First-principles data

compound	symmetry	theory	result
hafnium indium nitride Hf2InN	P63/mmc	mBEEF	unit-cell volume 130.7 Å³; number of formula units Z 2
K2PtC2	P-3m1	r²SCAN	volume of the conventional unit cell (Z = 1) 118.6 Å³